First-principles data

Compound & Space group & Case & Functional & Result \\
\hline
La$_2$Zr$_2$O$_7$(211) & Fd$\bar{3}$m, #227 & - & HSE06, as a correction to r2SCAN+rVV10 & surface HSE06 ionization potential 6.40 eV; E$_{vac}$ − E$_{CBM}$ (HSE06, most stable face) 0.80 eV \\
Ac$_2$S$_3$(010) & Pnma, #62 & atoms: as cut & HSE06, as a correction to r2SCAN & surface HSE06 ionization potential 4.71 eV; surface electron affinity χ calculated with HSE06 2.59 eV \\